Sc2Ir6C (Fm-3m, cubic) was studied in r2SCAN, where its formation energy equals -0.66 eV/atom.